Calculated properties

BaTaNbSe$_{4}$ in Pbcm, orthorhombic by r2SCAN for the defects, against the other code's G0W0 band edges -> p-type doping limit above the G0W0 VBM -1.45 eV, n-type dopability limit E$_{C}$ − E$_{F}$ (E$_{C}$ from one-shot GW) 0.91 eV